r2SCAN+rVV10 run on CuGaO2(11-20) (R-3m) covered by AlGaN2(010) (Pmc21) [wurtzite (10-10)] finished: ideal work of separation = 2.72 J/m^2, smallest cross-interface atomic separation = 1.86 Å, interface dipole potential = 0.78 eV
r2SCAN+U run on BaNi2(PO4)2 (R-3) finished: rms displacement of Ba along c at 298 K = 0.107 Å, r.m.s. amplitude of thermal vibration of Ba transverse to the c-axis at T = 298 K = 0.089 Å, rms displacement of Ni along c at 298 K = 0.083 Å, r.m.s. amplitude of thermal vibration of Ni transverse to the c-axis at T = 298 K = 0.064 Å, rms displacement of P along c at 298 K = 0.072 Å, r.m.s. amplitude of thermal vibration of P transverse to the c-axis at T = 298 K = 0.061 Å
HSE06 run on LiTlNiF6 (P42nm) finished: maximum absolute site-projected moment within Ni spheres = 1.76 Bohr magnetons
r2SCAN run on Pd5InAl4 (P4/mmm) finished: main component Vzz of the EFG tensor at In = -3.81 ×10²¹ V/m², EFG asymmetry parameter η at the In site = 0.00, unsigned quadrupole coupling constant (QCC) of In = 71.2 MHz, highest In NQR frequency = 11.9 MHz
r2SCAN run on W5Ge3 (I4/mcm) finished: ⟨V_Bader⟩(W) = 15.4 Å^3, ⟨V_Bader⟩(Ge) = 14.6 Å^3
HSE06 run on Ga3Al2AsNP3 (C2221), +1.5% isotropic strain within the (001) plane finished: calculated Eg = 1.84 eV
r2SCAN+U run on La3NpO6Cl3 (P63/m) finished: heat of formation = -3.34 eV/atom
HSE06 run on RuIn3 (P42/mnm), +2% isotropic strain within the (110) plane finished: mean atomic volume = 22.9 Å^3/atom
r2SCAN run on TaRhPd6 (I4/mmm) finished: 11 component of the elastic stiffness tensor in Voigt notation = 278 GPa, 12 component of the elastic stiffness tensor in Voigt notation = 185 GPa, 13 component of the elastic stiffness tensor in Voigt notation = 164 GPa, 33 component of the elastic stiffness tensor in Voigt notation = 278 GPa, 44 component of the elastic stiffness tensor in Voigt notation = 106 GPa, 66 component of the elastic stiffness tensor in Voigt notation = 118 GPa
r2SCAN+U run on Cu3Mn(PO4)4 (Pm) finished: mass per unit volume = 4.07 g/cm³
r2SCAN with spin–orbit coupling run on Ba3PtAl10O20 (C2/m), p-type carriers finished: thermoelectric power (TEP) at 600 K with doping of 1e+18 per cubic centimetre = 701 μV K⁻¹, thermoelectric power (TEP) at 600 K with doping of 1e+19 per cubic centimetre = 502 μV K⁻¹, thermoelectric power (TEP) at 600 K with doping of 1e+20 per cubic centimetre = 302 μV K⁻¹, thermoelectric power (TEP) at 600 K with doping of 1e+21 per cubic centimetre = 83 μV K⁻¹
PBEsol run on LuScN2 (C2/m) finished: lowest optical phonon frequency at Γ (imaginary shown as negative) = 111.5 cm-1
rVV10 run on ZrMoS4 (Pm) finished: DOS near EF (about ±0.2 eV) = 0.664 states/eV per atom, VRH shear modulus G = 23.97 GPa, Hill-averaged Young's modulus = 62.05 GPa, Poisson's ratio from the Hill-averaged bulk and shear moduli = 0.294
HISS run on HfAuSi2 (P4/nmm) finished: calculated Eg = 0.00 eV
r2SCAN run on chalcopyrite AgInTe2, Cd_In defect, substitution level 1/8 finished: average distance from the dopant site to its 4 nearest neighbors = 2.825 Å, change in average atomic volume = -0.510 %
r2SCAN run on La3InO6 (Cmc21) (remark: signs depend on the cell's orientation) finished: linear electrooptic coefficient r33 (ionic term) = 2.22 pm/V, linear electrooptic coefficient r51 (ionic term) = -1.10 pm/V, linear electrooptic coefficient r13 (ionic term) = -1.08 pm/V, linear electrooptic coefficient r42 (ionic term) = -0.53 pm/V, linear electrooptic coefficient r23 (ionic term) = -0.35 pm/V
HSE06 with spin-orbit coupling where it matters, over all directions run on BaTe2O6 (Cmcm) finished: electron effective mass = 1.06 m_0
PBEsol+DMFT at 600 K with a fixed double counting, paramagnetic run on TiNiPd6Te (I4/mmm), double counting: fixed, bands: pbesol, kelvin: 600 finished: DMFT spectral gap in the paramagnetic state = 0.0 eV, largest dynamically screened local magnetic moment along a single axis in the paramagnetic phase (DMFT) = 0.81 Bohr magnetons, largest equal-time local moment ⟨m_z²⟩^(1/2) from dynamical mean-field theory (DMFT) = 1.57 Bohr magnetons
r2SCAN run on YAgGa6 (P4/mmm) finished: mass per unit volume = 6.68 g/cm³
r2SCAN+rVV10 run on amorphous Al0.45Y0.24Si0.19Hf0.12O1.655 (remark: a learned potential made the glass) finished: mean Z*_Al = 2.81 e, mean Z*_Hf = 4.52 e, mean Z*_O = -2.00 e, mean Z*_Si = 3.24 e, mean Z*_Y = 3.69 e
r2SCAN run on K3Sc2PuS6 (C2/m) finished: heat of formation = -2.01 eV/atom
r2SCAN run on ZrTi2Nb (P-3m1) finished: mean atomic volume = 19.2 Å^3/atom
r2SCAN run on Ba3Nb2S7 (I4/mmm) finished: mass per unit volume = 4.56 g/cm³, energy relative to the most stable decomposition products = 30 meV per atom, cohesive energy per atom = 5.15 eV/atom, N(EF) = 0.23 per eV per atom
r2SCAN+U run on Bi2FeSbO8 (Cmmm) finished: ωp = 2.23 eV, vF,rms = 3.39 ×10⁵ m/s, product of resistivity and mean free path = 35.9 ×10⁻¹⁶ Ω m², min. plasma freq. = 1.53 eV, highest plasma frequency ωp in any direction = 2.96 eV, ρλ product along the best axis = 21.8 ×10⁻¹⁶ Ω m²